DFT results

Ti<sub>3</sub>WZr<sub>2</sub> (R-3m) was studied in PET-OMat-S (machine-learned potential), where its lowest optical phonon at the zone centre (negative if imaginary) equals -31.47 cm⁻¹.

Within r²SCAN+rVV10, Pb2ZnO2Br2 (C2/m) (on the lattice of Pb2ZnO2I2) is found to have a lowest optical phonon at the zone centre (negative if imaginary) of 42.77 cm⁻¹.

MgGa2GeN4 (I-4) was studied in DFT (PBEsol), where its lowest optical phonon at the zone centre (negative if imaginary) equals 199.7 cm⁻¹, its mean electronic relative permittivity equals 5.641 and its long-wavelength refractive index (mean over directions) equals 2.375.

Within rVV10, Br<sub>2</sub>INbO (C2) is found to have a lowest optical phonon at the zone centre (negative if imaginary) of 34.80 cm⁻¹.

Within DFT (r2SCAN), Co<sub>4</sub>RhTa (F-43m) is found to have a lowest optical phonon at the zone centre (negative if imaginary) of 110.0 cm⁻¹.

O<sub>8</sub>SnSrV<sub>2</sub> (P-3m1) ((11-20) in-plane biaxial strain of -4.5%) was studied in DFT (r2SCAN), where its lowest optical phonon at the zone centre (negative if imaginary) equals -64.68 cm⁻¹, its mean electronic relative permittivity equals 3.528 and its long-wavelength refractive index (mean over directions) equals 1.878.

Within HSE06+D3, chlorotrifluoromethane (Cmc2<sub>1</sub>) (at 6 GPa) is found to have a lowest optical phonon at the zone centre (negative if imaginary) of 62.25 cm⁻¹.

As2STeSe (P2/m) (on the lattice of Sb2STeSe) was studied in rVV10, where its lowest optical phonon at the zone centre (negative if imaginary) equals -142.8 cm⁻¹.